Calculated properties

Crystal & Symmetry & Method & Remark & Result \\
\hline
VSnPt$_2$S$_8$ & P3m1 & rev-vdW-DF2 & another spin order may be lower & total spin moment per formula unit 1.10 μB \\
Rb$_2$Mn$_6$O$_7$ & P4$_2$/mnm & DFT (r2SCAN) & - & magnetic moment 0.00 μB/formula unit \\
TiTaN3 & C2/m & DFT (r2SCAN) & - & net magnetic moment 0.00 μB per formula unit \\
La2SnTe & C2/c & DFT (r2SCAN) & - & magnetic moment 0.00 μB per formula unit \\
PdPt$_2$Ni & Pmmm & DFT-PBE & another spin order may be lower & total spin moment 1.65 μB per formula unit \\
ilmenite cadmium titanate & - & DFT-PBEsol & - & net moment 0.00 μB/formula unit \\
V$_2$NbMoO$_8$ & Pm & DFT-PBE & another spin order may be lower & total spin moment 3.94 μB per formula unit \\
NiAs-type manganese selenide & - & DFT (r2SCAN) & - & total magnetic moment 0.00 μB/formula unit \\
MnCoAgSn & F-43m & SCAN & another spin order may be lower & total spin moment 5.93 μB/formula unit \\
NaSrCuC$_4$ & Cm & DFT (r2SCAN) & - & total spin moment per formula unit 0.00 μB \\
Fe$_5$B$_2$ & Cmmm & r2SCAN+rVV10 & - & net moment m per formula unit 12.14 Bohr magnetons \\
Cr$_{12}$O$_{19}$ & R-3 & r2SCAN+U & - & total magnetic moment 0.00 μB per formula unit \\
V$_2$InO$_5$ & Pmmn & DFT (r2SCAN) & another spin order may be lower & net magnetic moment 3.00 μB/formula unit \\
Li$_6$Zn$_3$Ge$_3$O$_4$N$_4$F$_4$ & I-4 & hybrid DFT (HSE06) & - & total magnetic moment 0.00 μB per formula unit \\
CaY$_2$CrO$_6$ & R-3 & revPBE & another spin order may be lower & total magnetic moment per formula unit 2.0 μB \\
Nb$_5$Ga$_3$ & I4/mcm & DFT-PBEsol & - & total magnetic moment 0.00 μB per formula unit \\